Simulation summary

According to r²SCAN+rVV10, Cs3BiCl6 [R-3c] has a unit cell volume (hexagonal axes) of 2332 Å³ and a number of atoms in the cell of 60.
At the r2SCAN meta-GGA level, Nb4O5 [P42/nmc] shows a cell volume (Z = 2) of 213.5 Å³.
At the DFT (PBEsol) level, ReRh2 [Cmcm] shows a volume of the unit cell of 164.5 Å³ and a number of atoms in the cell of 12.
At the AM05 level, MgLa2Ag [Fm-3m] shows a volume of the unit cell of 453.1 Å³ and a number of atoms in the cell of 16.
According to DFT (PBEsol), Al2Au2LaZn [P-3m1] has a unit-cell volume (Z = 1) of 118.1 Å³ and a volume per atom of 19.68 Å³.
According to WC, Nb [Im-3m] has a conventional cell volume of 35.17 Å³ and a number of atoms in the cell of 2.
According to r²SCAN+U, CeI6Li2Na [R3] has a cell volume (hexagonal axes, Z = 3) of 1108 Å³.
According to r²SCAN+U, K3Mn2O8 [C2/m] has a volume of the unit cell of 400.4 Å³ and a number of atoms in the cell of 26.
At the SevenNet-l3i5 (machine-learned potential) level, GaLa2Rh [Amm2] (remark: doubtful: it relaxed to a cell whose proportions differ from the given one's by over 8%) shows a volume of the unit cell of 207.2 Å³ and a number of formula units Z of 2.
At the DFT (PBEsol) level, CsH2N [P1] shows a unit-cell volume of 73.88 Å³ and a number of formula units Z of 1.
According to DFT-LDA, Ge2LaNi2Ta [P-3m1] has a unit cell volume of 101.4 Å³ and a number of formula units Z of 1.
At the MS2 level, Al2As2BiIn [P3m1] shows a volume of the unit cell (Z = 1) of 164.6 Å³.
According to DFT-LDA, CoNiO2 [R-3m] has a unit cell volume (hexagonal axes) of 108.7 Å³, a number of atoms in the cell of 12 and a volume per atom of 9.061 Å³.
At the DFT-LDA level, CuHfNiPt [Pmmm] shows a unit cell volume of 54.79 Å³ and a number of formula units Z of 1.
According to r2SCAN meta-GGA, Y5TaN6 [P63/mmc] has a unit-cell volume (Z = 2) of 328.8 Å³.
At the DFT (PBEsol) level, K2SiF2Cl4 [C2/m] shows a unit cell volume (Z = 2) of 405.7 Å³.